Within HSE06, the lutetium hafnium nitride Lu2HfN3 (space group P-3m1) is found to have a cell volume V (Z = 1) of 75.93 Å³. Within PET-OMat-S (machine-learned potential), intermetallic CoCu2 (space group I4/mmm) is found to have a cell volume V (6 atoms) of 69.11 Å³ and a volume per atom of 11.52 Å³. Within r²SCAN, Cu2Zr2O5 (space group P-1) is found to have a cell volume V of 837.4 Å³, a number of formula units Z of 8 and a volume per atom of 11.63 Å³. TaNbS3Se (space group P3m1) was studied in PBE+D3(BJ), where its cell volume V equals 116.6 Å³, its number of atoms in the cell equals 6 and its volume per atom equals 19.44 Å³. Cd2Mg6S5Se3 (space group P3m1) was studied in PET-OMat-S (machine-learned potential), where its cell volume V equals 403.5 Å³ and its number of formula units Z equals 1. Within r2SCAN+D4, 3R-MoS2 (space group R3m) is found to have a cell volume V (hexagonal axes) of 163.1 Å³ and a number of atoms in the cell of 9. fluorite-type SiO2 (space group Fm-3m) was studied in rev-vdW-DF2, where its cell volume V (Z = 4) equals 96.23 Å³. Within r²SCAN, the palladium zinc fluoride PdZnF6 (space group R-3) is found to have a cell volume V (hexagonal axes, Z = 3) of 290.0 Å³. Within rVV10, PbRuO3 (space group P21/m) is found to have a cell volume V (Z = 2) of 136.4 Å³ and a volume per atom of 13.64 Å³. Within r²SCAN, the lithium silver platinum fluoride Li2AgPtF8 (space group Cmmm) is found to have a cell volume V of 288.5 Å³ and a number of formula units Z of 2. Within GGA-PBE, Ga2AlAsSb2 (space group Imm2) is found to have a cell volume V (12 atoms) of 334.0 Å³. the barium indium iodide BaInI3 (space group P6_3/m) was studied in r²SCAN, where its cell volume V (10 atoms) equals 401.2 Å³. Within r²SCAN, the yttrium nickel carbide YNi2C2 (space group P4/nmm) is found to have a cell volume V of 118.2 Å³ and a number of atoms in the cell of 10. Within PET-OMat-S (machine-learned potential), the titanium carbide TiC2 (space group P6/mmm) (remark: doubtful: it relaxed to a cell whose proportions differ from the given one's by over 8%) is found to have a cell volume V of 25.36 Å³ and a number of formula units Z of 1. Within GGA-PBEsol, W3Ag (space group Cmmm) is found to have a cell volume V of 127.2 Å³ and a number of formula units Z of 2. Within GGA-PBE, galena (PbS) (space group Fm-3m) is found to have a cell volume V (Z = 4) of 216.8 Å³. half-Heusler NbFeSb was studied in r²SCAN, where its cell volume V (Z = 4) equals 209.3 Å³. the nickel zinc oxide NiZnO2 (space group Cm) was studied in GGA-PBEsol (remark: not the ground state), where its cell volume V equals 90.43 Å³ and its number of formula units Z equals 2. the lanthanum rhodium zinc germanide LaRhZnGe2 (space group I-4m2) was studied in SevenNet-l3i5 (machine-learned potential), where its cell volume V equals 192.1 Å³ and its number of atoms in the cell equals 10. Within r²SCAN, the rhenium technetium boride ReTcB4 (space group Pmm2) is found to have a cell volume V (6 atoms) of 54.54 Å³. the manganese zirconium tin oxide Mn2ZrSnO6 (space group R3) was studied in rigid-ion Morse (force field) (remark: not the ground state), where its cell volume V (hexagonal axes) equals 362.6 Å³, its number of atoms in the cell equals 30 and its volume per atom equals 12.09 Å³. Within r²SCAN, BeNa2SiSe4 (space group I-4) is found to have a cell volume V of 375.7 Å³ and a number of formula units Z of 2. RbCdGaBr6 (space group P312) was studied in r2SCAN-L, where its cell volume V equals 313.7 Å³, its number of formula units Z equals 1 and its volume per atom equals 34.86 Å³. Na4YSb3Se8 (space group R-3m) was studied in r²SCAN, where its cell volume V (hexagonal axes) equals 1239 Å³ and its number of atoms in the cell equals 48. the calcium chromium titanium oxide Ca3Cr2Ti3O12 (space group Ia-3d) was studied in r2SCAN+U, where its cell volume V (160 atoms) equals 1934 Å³ and its volume per atom equals 12.09 Å³. Cs2K2OIBr (space group I4mm) was studied in MACE-MPA-0 (machine-learned potential), where its cell volume V equals 555.2 Å³, its number of atoms in the cell equals 14 and its volume per atom equals 39.66 Å³. Within r²SCAN, intermetallic Gd2Ni3 (space group Cmce) is found to have a cell volume V of 350.4 Å³, a number of formula units Z of 4 and a volume per atom of 17.52 Å³. Tl2Hg3Se4 (space group C2/c) was studied in PBE0, where its cell volume V equals 1102 Å³ and its number of atoms in the cell equals 36. Ta2AsP (space group Pmc21) was studied in r²SCAN, where its cell volume V equals 136.0 Å³, its number of atoms in the cell equals 8 and its volume per atom equals 17.00 Å³. Within HSE06, LiBa4Ta3O12 (space group Im-3m) is found to have a cell volume V of 552.3 Å³, a number of atoms in the cell of 40 and a volume per atom of 13.81 Å³. Within WC, Sn (space group Pm-3m) is found to have a cell volume V of 27.83 Å³, a number of atoms in the cell of 1 and a volume per atom of 27.83 Å³. GaBiO4 (space group P3121) was studied in MACE-MPA-0 (machine-learned potential), where its cell volume V (18 atoms) equals 296.7 Å³.